Calculated properties

WC run on Si2CGe [P-4m2], -1.5% uniaxial strain along [100] finished: average DOS within approximately ±0.2 eV of the Fermi level = 0.116 states/eV per atom
DFT (r2SCAN) run on Pt2Ge/3C-SiC (110) stack finished: interfacial energy γ = 1.09 J/m2